First-principles data

monoclinic Er2CoGe2 (space group C2/m) by r²SCAN -> principal component of the electric field gradient at the cobalt site 3.57 ×10²¹ V/m², cobalt electric field gradient (EFG) asymmetry parameter 0.70, magnitude of the Co quadrupole coupling constant 36.3 MHz, max. NQR freq. (Co) 7.37 MHz
DyV6Sn6 (space group P6/mmm) by r²SCAN -> principal component of the electric field gradient at the vanadium site -5.91 ×10²¹ V/m², vanadium electric field gradient (EFG) asymmetry parameter 0.96, magnitude of the V quadrupole coupling constant 7.43 MHz, max. NQR freq. (V) 1.44 MHz
triclinic C16H19CrS2 (space group P-1) by r2SCAN+rVV10 -> principal component of the electric field gradient at the chromium site 2.39 ×10²¹ V/m², chromium electric field gradient (EFG) asymmetry parameter 0.67, magnitude of the Cr quadrupole coupling constant 8.66 MHz, max. NQR freq. (Cr) 4.64 MHz
monoclinic RhIr2B2 (space group P2_1/m) by r²SCAN -> principal component of the electric field gradient at the rhodium site 1.35 ×10²¹ V/m²
tetragonal YRhInAl4 (space group P4/mmm) by r²SCAN -> principal component of the electric field gradient at the yttrium site -1.17 ×10²¹ V/m², yttrium electric field gradient (EFG) asymmetry parameter 0.00, principal component of the electric field gradient at the indium site 7.26 ×10²¹ V/m², indium electric field gradient (EFG) asymmetry parameter 0.00, magnitude of the In quadrupole coupling constant 136 MHz, max. NQR freq. (In) 22.6 MHz
Ce(AsO4)F (space group Pnma) by r²SCAN -> principal component of the electric field gradient at the fluorine site 6.00 ×10²¹ V/m², fluorine electric field gradient (EFG) asymmetry parameter 0.52
tetragonal Sc2HfAs2 (space group P4/mbm) by r²SCAN -> principal component of the electric field gradient at the scandium site 1.02 ×10²¹ V/m², scandium electric field gradient (EFG) asymmetry parameter 0.16, magnitude of the Sc quadrupole coupling constant 5.45 MHz, max. NQR freq. (Sc) 1.16 MHz, principal component of the electric field gradient at the hafnium site -9.19 ×10²¹ V/m², hafnium electric field gradient (EFG) asymmetry parameter 0.00
monoclinic RbSc(CO3)2 (space group C2/c) by r²SCAN -> principal component of the electric field gradient at the rubidium site 4.52 ×10²¹ V/m², rubidium electric field gradient (EFG) asymmetry parameter 0.14, magnitude of the Rb quadrupole coupling constant 14.6 MHz, max. NQR freq. (Rb) 7.31 MHz, principal component of the electric field gradient at the scandium site -1.67 ×10²¹ V/m², scandium electric field gradient (EFG) asymmetry parameter 0.35